DFT results

When Na4Cu3Cr6S12 [P1] is calculated with r2SCAN+rVV10, the cell volume is 420.2 Å³ and the number of formula units Z is 1.
We ran GFN1-xTB (tight binding) on CSi5 [No. 44] and found that its cell volume (Z = 2) is 213.3 Å³.
We ran DFT (r2SCAN) on CaMnIn5 [No. 123] and found that its cell volume (7 atoms) is 170.5 Å³.
We ran hybrid DFT (HSE06) on IrZnCuGa [No. 216] and found that its cell volume (16 atoms) is 217.6 Å³ and its volume per atom is 13.60 Å³.
We ran DFT (r2SCAN) on Ta3SiN4 [Pm-3m] and found that its cell volume (Z = 1) is 84.72 Å³.
When tetragonal CsPb2Br5 is calculated with HSEsol, the cell volume is 1081 Å³, the number of atoms in the cell is 32 and the volume per atom is 33.78 Å³.
When Zn2SnGeS6 [No. 146] is calculated with r2SCAN+D3(BJ), the cell volume (hexagonal axes) is 600.2 Å³ and the number of formula units Z is 3.
We ran DFT (PBE) on cubic pyrochlore Cd2Nb2O7 and found that its cell volume is 1165 Å³ and its number of formula units Z is 8.
We ran r2SCAN+U on La4Mo2O11 [No. 86] and found that its cell volume (Z = 4) is 960.2 Å³ and its volume per atom is 14.12 Å³.
We ran MACE-MPA-0 (machine-learned potential) on A15 Mo3Al [Pm-3n] and found that its cell volume (8 atoms) is 122.6 Å³.
When RhNiCu2Al4 [No. 74] is calculated with DFT (r2SCAN), the cell volume (32 atoms) is 406.6 Å³.
We ran DFT (r2SCAN) on Ba2Cu4Sn3Bi [P-4m2] and found that its cell volume (10 atoms) is 241.0 Å³.
We ran PET-OMat-S (machine-learned potential) on Ca3PBi [No. 221] and found that its cell volume is 159.7 Å³ and its number of atoms in the cell is 5.
When Zr3TiCo2Ni2Ge4 [No. 6] is calculated with hybrid DFT (HSE06), the cell volume is 178.7 Å³ and the number of atoms in the cell is 12.
We ran DFT (PBEsol) on Cd2Zn2S3Se [No. 35] and found that its cell volume is 362.6 Å³ and its number of formula units Z is 2.
We ran BEEF-vdW on hexagonal CrSi2 and found that its cell volume (Z = 3) is 106.3 Å³.